{"formula": "K12BaY13SbS25", "sg": "R3", "xc": "HSE", "calculated energy gap including spin-orbit interaction [eV]": 1.84}